First-principles data

Calculations on Cs3RbAs4O8 (Pm, #6) with PBE+D3(BJ) yield a unit cell volume of 343.5 Å³, a number of formula units Z of 1 and a volume per atom of 21.47 Å³.
With MACE-MPA-0 (machine-learned potential), we obtain for In5Al3N8 (Cm, #8) a unit cell volume of 439.3 Å³ and a number of formula units Z of 2.
Calculations on Ca4InSb (P4/mmm) with PET-MAD-S 1.6 (machine-learned potential) yield a unit cell volume (6 atoms) of 214.6 Å³.
Calculations on HgMg3Te3Se (R3m, #160) with MS0 yield a unit cell volume (hexagonal axes) of 772.8 Å³ and a number of formula units Z of 3.
With r2SCAN+rVV10, we obtain for W3Te2Se4 (Cm, #8) a unit cell volume of 406.1 Å³ and a number of formula units Z of 2.
With r2SCAN+rVV10, we obtain for Rh2IrPt4Cu2 (I4mm, #107) a unit cell volume of 249.1 Å³ and a number of atoms in the cell of 18.
With r2SCAN+rVV10, we obtain for B2 ScCu a unit cell volume of 33.52 Å³, a number of atoms in the cell of 2 and a volume per atom of 16.76 Å³.
Calculations on InGa2Te2 (Cm, #8) with r2SCAN+SOC yield a unit cell volume of 268.6 Å³ and a number of atoms in the cell of 10.
Calculations on CdIn2GeAs4 (I-42m, #121) with r2SCAN meta-GGA yield a unit cell volume of 429.8 Å³, a number of atoms in the cell of 16 and a volume per atom of 26.86 Å³.
Calculations on PuPd2Si2 (I4/mmm, #139) with r2SCAN meta-GGA yield a unit cell volume of 172.6 Å³ and a number of atoms in the cell of 10.
With r2SCAN meta-GGA, we obtain for Ag2GeSeS2 (Cc, #9) a unit cell volume of 554.9 Å³ and a number of atoms in the cell of 24.
Calculations on Mg2Ni3GaH2 (P4/mmm, #123) with r2SCAN meta-GGA yield a unit cell volume (Z = 1) of 86.32 Å³.